Au2PdLu (space group P4/mmm) by DFT-PBEsol => magnetic moment per formula unit 0.00 μB
AlGa2Ru (space group P42nm) by DFT-r2SCAN => magnetic moment per formula unit 0.00 μB
VCu2KSe4 (space group Ama2) by r2SCAN+rVV10 => magnetic moment per formula unit 0.00 μB
K12Hg2BiTe5 (space group R-3m) by r2SCAN+rVV10 => magnetic moment per formula unit 0.00 μB
Zr2ON2 (space group Iba2) by DFT-r2SCAN => magnetic moment per formula unit 0.00 μB
VMgNaO4 (space group Cmcm) by r2SCAN+U => magnetic moment per formula unit 0.00 μB
MgAg2SiTe4 (space group I-4) by r2SCAN+rVV10 => magnetic moment per formula unit 0.00 μB
VWSeTe3 (space group P3m1) by DFT (LDA) (remark: another spin order may be lower) => magnetic moment per formula unit 0.70 μB
Ba7Ir6O19 (space group C2/m) by DFT-r2SCAN => magnetic moment per formula unit 0.00 μB
tetragonal perovskite TiPbO3 by B3LYP => magnetic moment per formula unit 0.00 μB
MgLi2S2 (space group Pna21) by DFT-r2SCAN => magnetic moment per formula unit 0.00 μB
rutile VO2 by DFT (LDA) => magnetic moment per formula unit 0.87 μB
BaGeF6 (space group R-3m) by r2SCAN+U => magnetic moment per formula unit 0.00 μB
Au3IrZr2 (space group Amm2) by DFT-r2SCAN => magnetic moment per formula unit 0.00 μB
NiCr2Si6 (space group C222) by DFT-PBE => magnetic moment per formula unit 0.00 μB
Cd3Na13 (space group Amm2) by r2SCAN+rVV10 => magnetic moment per formula unit 0.00 μB
MgLiNa2B6C6 (space group P312) by DFT-PBEsol => magnetic moment per formula unit 0.00 μB
MnYS3 (space group P63/mmc) by DFT-PBE (remark: another spin order may be lower) => magnetic moment per formula unit 4.00 μB
HgAg2GeSe2S2 (space group C2) by r2SCAN+rVV10 => magnetic moment per formula unit 0.00 μB
marcasite CrSb2 by r2SCAN0 (remark: in its own antiferromagnetic order) => magnetic moment per formula unit 0.00 μB
TaTi2 (space group P6/mmm) by r2SCAN+rVV10 => magnetic moment per formula unit 0.00 μB
spinel Fe2CdO4 by r2SCAN+U => magnetic moment per formula unit 0.00 μB
Sn4Ir (space group I41/acd) by DFT-r2SCAN => magnetic moment per formula unit 0.00 μB
TiZr2Si2 (space group P4/mbm) by DFT-r2SCAN => magnetic moment per formula unit 0.00 μB
MnTiLa2O6 (space group Fm-3m) by MS2 (remark: other calculations of this phase find no net moment) => magnetic moment per formula unit 1.01 μB
CaNaI3 (space group Pnma) by r2SCAN+rVV10 => magnetic moment per formula unit 0.00 μB
Ag2MgBa8 (space group Cm) by DFT-r2SCAN => magnetic moment per formula unit 0.24 μB
TiGeO4 (space group Cmmm) by DFT-r2SCAN => magnetic moment per formula unit 0.00 μB
ScSmSi (space group P4/nmm) by DFT-PBE (remark: 4f moments left out) => magnetic moment per formula unit 0.97 μB
Ag2CsAs (space group I41/amd) by HSE06+D3 => magnetic moment per formula unit 0.00 μB
Ni2RhFe (space group P3m1) by DFT-r2SCAN (remark: another spin order may be lower) => magnetic moment per formula unit 5.14 μB
CoSi (space group Pmmn) by DFT-PBEsol => magnetic moment per formula unit 0.37 μB